formula  space group  system  theory  result
alpha-quartz O₂Si  -  Al replacing Si (Al_Si)  the study of a defect (r2SCAN, along one configuration coordinate)  width of the defect's emission band at half its height, at 300 K 0.87 eV; defect's Huang-Rhys factor 15.7
MoSSe  No. 164  N replacing S (N_S)  the study of a defect (r2SCAN+rVV10, along one configuration coordinate)  width of the defect's emission band at half its height, at 300 K 0.12 eV